Calculated properties

Within DFT-r2SCAN, yttrium manganese palladium silicide (Y2MnPd3Si4) (space group P-4m2) (remark: metallic, and in good metals electrons carry most of the heat) is found to have a ratio of bulk modulus to shear modulus of 1.94, a longitudinal acoustic velocity of 5.74 km/s, a shear wave velocity of 3.18 km/s, a mean sound velocity vm of 3.54 km/s, a ΘD of 410 K and a κ_min of 1.0 W/m-K.
Within DFT-r2SCAN, intermetallic ScMnNi4 (space group F-43m) (remark: metallic, and in good metals electrons carry most of the heat) is found to have a ratio of bulk modulus to shear modulus of 2.14, a longitudinal acoustic velocity of 6.04 km/s, a shear wave velocity of 3.24 km/s, a mean sound velocity vm of 3.62 km/s, a ΘD of 462 K and a κ_min of 1.3 W/m-K.
Within DFT-r2SCAN, ZnHfF6 (space group R-3) is found to have a ratio of bulk modulus to shear modulus of 0.57, a longitudinal acoustic velocity of 2.96 km/s, a shear wave velocity of 2.14 km/s, a mean sound velocity vm of 2.32 km/s, a ΘD of 283 K and a κ_min of 0.68 W/m-K.
Ti6CoSn2 (space group P-62m) was studied in DFT-r2SCAN (remark: metallic, and in good metals electrons carry most of the heat), where its ratio of bulk modulus to shear modulus equals 1.85, its longitudinal acoustic velocity equals 5.75 km/s, its shear wave velocity equals 3.22 km/s, its mean sound velocity vm equals 3.59 km/s, its ΘD equals 411 K and its κ_min equals 1.0 W/m-K.
scandium ruthenium antimonide (ScRu2Sb) (space group Fm-3m) was studied in DFT-r2SCAN, where its ratio of bulk modulus to shear modulus equals 1.72, its longitudinal acoustic velocity equals 6.06 km/s, its shear wave velocity equals 3.46 km/s, its mean sound velocity vm equals 3.85 km/s, its ΘD equals 455 K and its κ_min equals 1.1 W/m-K.
Ruddlesden-Popper Ba2SnO4 was studied in DFT-r2SCAN, where its ratio of bulk modulus to shear modulus equals 1.96, its longitudinal acoustic velocity equals 5.29 km/s, its shear wave velocity equals 2.91 km/s, its mean sound velocity vm equals 3.25 km/s, its ΘD equals 380 K and its κ_min equals 0.96 W/m-K.
gallium niobium telluride (GaNb4Te8) (space group R3m) was studied in r2SCAN+rVV10, where its ratio of bulk modulus to shear modulus equals 2.16, its longitudinal acoustic velocity equals 3.80 km/s, its shear wave velocity equals 2.03 km/s, its mean sound velocity vm equals 2.27 km/s, its ΘD equals 225 K and its κ_min equals 0.49 W/m-K.
Within DFT-r2SCAN, intermetallic Ti3TaMn8 (space group P3m1) (remark: metallic, and in good metals electrons carry most of the heat) is found to have a ratio of bulk modulus to shear modulus of 0.90, a longitudinal acoustic velocity of 5.54 km/s, a shear wave velocity of 3.71 km/s, a mean sound velocity vm of 4.05 km/s, a ΘD of 498 K and a κ_min of 1.2 W/m-K.
CaAgF4 (space group I41/a) was studied in DFT-r2SCAN, where its ratio of bulk modulus to shear modulus equals 2.65, its longitudinal acoustic velocity equals 4.70 km/s, its shear wave velocity equals 2.35 km/s, its mean sound velocity vm equals 2.64 km/s, its ΘD equals 329 K and its κ_min equals 0.92 W/m-K.
Within DFT-r2SCAN, intermetallic V5MoRu4 (space group P4/mmm) (remark: metallic, and in good metals electrons carry most of the heat) is found to have a ratio of bulk modulus to shear modulus of 2.43, a longitudinal acoustic velocity of 6.49 km/s, a shear wave velocity of 3.34 km/s, a mean sound velocity vm of 3.75 km/s, a ΘD of 467 K and a κ_min of 1.3 W/m-K.
Within DFT-r2SCAN, intermetallic Sc2Bi (space group I4/mmm) (remark: metallic, and in good metals electrons carry most of the heat) is found to have a ratio of bulk modulus to shear modulus of 2.47, a longitudinal acoustic velocity of 3.88 km/s, a shear wave velocity of 1.99 km/s, a mean sound velocity vm of 2.23 km/s, a ΘD of 227 K and a κ_min of 0.51 W/m-K.
Within DFT-r2SCAN, calcium palladium copper silicide (CaPdCu2Si) (space group Imm2) (remark: metallic, and in good metals electrons carry most of the heat) is found to have a ratio of bulk modulus to shear modulus of 3.06, a longitudinal acoustic velocity of 4.83 km/s, a shear wave velocity of 2.30 km/s, a mean sound velocity vm of 2.59 km/s, a ΘD of 302 K and a κ_min of 0.81 W/m-K.
intermetallic Mg14AgIn (space group P4/mmm) was studied in DFT-r2SCAN (remark: metallic, and in good metals electrons carry most of the heat), where its ratio of bulk modulus to shear modulus equals 2.84, its longitudinal acoustic velocity equals 4.86 km/s, its shear wave velocity equals 2.38 km/s, its mean sound velocity vm equals 2.67 km/s, its ΘD equals 284 K and its κ_min equals 0.68 W/m-K.
lanthanum rhodium iridium arsenide (LaRhIrAs2) (space group P4/nmm) was studied in DFT-r2SCAN (remark: metallic, and in good metals electrons carry most of the heat), where its ratio of bulk modulus to shear modulus equals 2.57, its longitudinal acoustic velocity equals 4.72 km/s, its shear wave velocity equals 2.39 km/s, its mean sound velocity vm equals 2.68 km/s, its ΘD equals 300 K and its κ_min equals 0.75 W/m-K.
Within DFT-r2SCAN, zirconium cobalt palladium phosphide (Zr4CoPdP2) (space group Pm) (remark: metallic, and in good metals electrons carry most of the heat) is found to have a ratio of bulk modulus to shear modulus of 1.95, a longitudinal acoustic velocity of 6.03 km/s, a shear wave velocity of 3.33 km/s, a mean sound velocity vm of 3.71 km/s, a ΘD of 426 K and a κ_min of 1.0 W/m-K.
Within r2SCAN+U, As2 Ba1 Ni2 O8 (space group R-3) is found to have a ratio of bulk modulus to shear modulus of 1.54, a longitudinal acoustic velocity of 4.97 km/s, a shear wave velocity of 2.94 km/s, a mean sound velocity vm of 3.25 km/s, a ΘD of 412 K and a κ_min of 1.1 W/m-K.
magnesium aluminum silicide (Mg2AlSi2) (space group P4/mbm) was studied in DFT-r2SCAN (remark: metallic, and in good metals electrons carry most of the heat), where its ratio of bulk modulus to shear modulus equals 2.64, its longitudinal acoustic velocity equals 6.76 km/s, its shear wave velocity equals 3.39 km/s, its mean sound velocity vm equals 3.80 km/s, its ΘD equals 434 K and its κ_min equals 1.1 W/m-K.
intermetallic Ta2Mn3Sn (space group P63/mmc) was studied in DFT-r2SCAN (remark: metallic, and in good metals electrons carry most of the heat), where its ratio of bulk modulus to shear modulus equals 1.43, its longitudinal acoustic velocity equals 4.79 km/s, its shear wave velocity equals 2.88 km/s, its mean sound velocity vm equals 3.19 km/s, its ΘD equals 378 K and its κ_min equals 0.93 W/m-K.
Within DFT-r2SCAN, intermetallic HfNbZn4 (space group F-43m) (remark: metallic, and in good metals electrons carry most of the heat) is found to have a ratio of bulk modulus to shear modulus of 1.71, a longitudinal acoustic velocity of 5.03 km/s, a shear wave velocity of 2.89 km/s, a mean sound velocity vm of 3.21 km/s, a ΘD of 383 K and a κ_min of 0.97 W/m-K.
Within r2SCAN+rVV10, C14H14N2O (space group P-1) is found to have a ratio of bulk modulus to shear modulus of 2.14, a longitudinal acoustic velocity of 3.83 km/s, a shear wave velocity of 2.06 km/s, a mean sound velocity vm of 2.30 km/s, a ΘD of 331 K and a κ_min of 1.0 W/m-K.
Within r2SCAN+rVV10, Al2TeSe2 (space group I41md) is found to have a ratio of bulk modulus to shear modulus of 1.40, a longitudinal acoustic velocity of 3.72 km/s, a shear wave velocity of 2.25 km/s, a mean sound velocity vm of 2.48 km/s, a ΘD of 243 K and a κ_min of 0.49 W/m-K.
Aurivillius-phase SrBi2Nb2O9 (space group Cmc21) was studied in DFT-r2SCAN, where its ratio of bulk modulus to shear modulus equals 1.32, its longitudinal acoustic velocity equals 4.51 km/s, its shear wave velocity equals 2.77 km/s, its mean sound velocity vm equals 3.05 km/s, its ΘD equals 378 K and its κ_min equals 0.97 W/m-K.
Within DFT-r2SCAN, SiPN3 (space group Cc) is found to have a ratio of bulk modulus to shear modulus of 1.27, a longitudinal acoustic velocity of 10.0 km/s, a shear wave velocity of 6.22 km/s, a mean sound velocity vm of 6.86 km/s, a ΘD of 912 K and a κ_min of 2.5 W/m-K.
Pt6AuZn (space group P4/mmm) was studied in DFT-r2SCAN (remark: metallic, and in good metals electrons carry most of the heat), where its ratio of bulk modulus to shear modulus equals 4.21, its longitudinal acoustic velocity equals 4.00 km/s, its shear wave velocity equals 1.70 km/s, its mean sound velocity vm equals 1.92 km/s, its ΘD equals 231 K and its κ_min equals 0.67 W/m-K.